First-principles data

Crystal, Symmetry, Functional, Remark, Magnetic moment [μB per formula unit]
Ga2ZnHf, P4/mmm, PBEsol, -, 0.00
NpOI, P4/nmm, sX-LDA, other calculations of this phase find no net moment, 4.00
MoTaO5, C2/c, r2SCAN+U, -, 1.00
MoSrAsO6, P312, r2SCAN+U, -, 0.00
ZnFe8Nb3, R3m, r2SCAN, -, 15.64
CsSb2F7, C2/c, r2SCAN, -, 0.00
KNa2CdBiO, Cmcm, r2SCAN+rVV10, -, 0.00
SiO2, C2, r2SCAN, -, 0.00
CoUSb2, I4/mmm, r2SCAN, -, 0.00
AlTlEu4, F-43m, PBE+U, another spin order may be lower, 29.77
NiCoFe, P3m1, PBEsol, another spin order may be lower, 4.65
HfIrCoAl, I-4m2, PBEsol, another spin order may be lower, 0.99